Simulation summary

VPd2 (Pnma), (101) surface by DFT (r2SCAN) → workfunction 4.47 eV
CuCrHfS4 (#8), at 300 K by DFT (r2SCAN) → cubic anharmonicity of the forces at classical thermal amplitudes as a percentage of the harmonic term 19, percentage share of four-phonon interactions in the scattering of heat-conducting phonons 10, off-diagonal contribution to lattice thermal conductivity in percent 3
AcAg2BS4 (#23) by r2SCAN shifted to the HSE06 gap → calculated absorption edge offset above Eg 1.22 eV, absorption threshold for vertical transitions at α = 10 μm⁻¹ 3.31 eV, coefficient of direct absorption for 589 nm light 0.095 per μm, ideal PCE at 0.5 μm absorber thickness (direct transitions only) 6.5 %
In3Ga5Se5S3 (#156), at 1 GPa by rVV10 (remark: without LO-TO splitting) → ω_max(Γ) 301 cm-1
BiTaO4 (#52) by DFT (r2SCAN) → average QTAIM atomic volume of Bi 19.6 Å³, average QTAIM atomic volume of Ta 9.1 Å³, average QTAIM atomic volume of O 13.6 Å³
wurtzite GaN (#186), S-on-N substitution next to an Al-on-Ga substitution by hybrid DFT (HSE06) (remark: shallow levels aren't counted) → charge state with the lowest formation energy at every EF in the gap 1 e
Pd3CrTe8 (#12) by r2SCAN+rVV10 → magnetic moment 0.00 μB per atom
Au3La/a-HfSiO4 interface by DFT (r2SCAN) (remark: a learned potential made the glass) → vacuum work function of the separated metal slab 2.59 eV, work of separation with slabs frozen at the interface geometry 1.54 J m-2
BiCu5S4 (Pmmn) by r2SCAN shifted to the HSE06 gap+SOC → calculated absorption edge offset above Eg 0.16 eV, absorption threshold for vertical transitions at α = 10 μm⁻¹ 0.78 eV, coefficient of direct absorption for 589 nm light 38 per μm, ideal PCE at 0.5 μm absorber thickness (direct transitions only) 13.6 %
Na3La2PuSe6 (#12) by r2SCAN+rVV10 shifted to the HSE06 gap → calculated absorption edge offset above Eg 0.63 eV, absorption threshold for vertical transitions at α = 10 μm⁻¹ 3.98 eV, coefficient of direct absorption for 589 nm light 0.00 per μm, ideal PCE at 0.5 μm absorber thickness (direct transitions only) 3.5 %
BiSb3Te6 (#8), Te-on-Sb antisite defect, site 2a at 0.5 0 0.5 by r2SCAN+rVV10 with HSE06 band edges → unpaired-spin count for q = +1 0.00, unpaired-spin count for q = 0 1, unpaired-spin count for q = -1 0.00
CaLaCrVO6 (#7) by r2SCAN+U → ΔE_hull 11 meV/atom, D_calc 5.55 g/cm³
TiP4O12 (#15) by hybrid DFT (HSE06) → calculated VBM–CBM gap 3.66 eV
ZrMnNi (#38) by DFT (r2SCAN) → cell volume per atom 15.2 Å^3/atom
Te2O3F2 (#2) by r2SCAN+rVV10 → nearest-neighbour bond length d(Te–O) 1.89 Å, nearest-neighbour bond length d(Te–F) 1.94 Å
C7H13N5 (#2) by r2SCAN+rVV10 shifted to the HSE06 gap → index of refraction at 28° to the b-axis for a wavelength of 589 nm 1.58, refractive index (589 nm, 14° from c) 1.71, index of refraction at 589 nm along a principal axis tilted 26° from a 1.72
CaFeNiAs2 (I-4m2) by r2SCAN+SOC → orbital magnetic moment of nickel with spins along c 0.001 μB
Al3P2As (#44) by DFT (PBEsol) → lowest zone-center optical phonon frequency (negative if imaginary) 106.2 cm-1, average electronic part of the relative permittivity 8.747, isotropically averaged refractive index n(λ → ∞) 2.958
TlMgRuF6 (#8), 99Ru nuclear gamma resonance (NGR) spectrum by DFT (r2SCAN) → ⟨δ⟩ relative to Ru metal -0.76 mm/s
Rb2LiAmBr6 (#225) by r2SCAN+rVV10 → Js 0.21 T
cuprite Cu2O, Mg-on-Cu substitution next to a Cl-on-O substitution by DFT (r2SCAN) (remark: Cl_O–Mg_Cu can rearrange into a lower defect; the host may rearrange around Cl_O(-1)) → complex binding energy (isolated defects minus complex) for (Cl_O-Mg_Cu)^- formed from Cl_O^- + Mg_Cu^0 0.59 eV
Ag3TaSSe3 (R3m), -0.75% biaxial strain in the (0001) plane by DFT (PBEsol) → lowest zone-center optical phonon frequency (negative if imaginary) 42.30 cm-1, average electronic part of the relative permittivity 5.625, isotropically averaged refractive index n(λ → ∞) 2.372
Rb2CeErSe4 (P2/m) by hybrid DFT (HSE06) (remark: 4f levels left out) → calculated VBM–CBM gap 2.84 eV
Sn4SeS5 (#12) by r2SCAN+rVV10 → C11 91.4 GPa, C12 22.2 GPa, C13 13.5 GPa, C22 92.9 GPa, C23 35.1 GPa, C33 41.9 GPa